According to DFT (r2SCAN), Ir3O5 (P21/c) has a magnetic moment per formula unit of 0.00 μB.
According to DFT (r2SCAN), PaHoO4 (I41/amd) (remark: 4f moments left out) has a magnetic moment per formula unit of 0.00 μB.